Computed values

lanthanum molybdenum antimonide LaMo₄Sb₁₂ [Im3̄], double counting: fixed, kelvin: 600; PBEsol+DMFT at 600 K with a fixed double counting; magnetic ions' share of the states at the poorer edge of the gap by DMFT, taken as 0 if there is no gap or a wide band sets it 0.00 %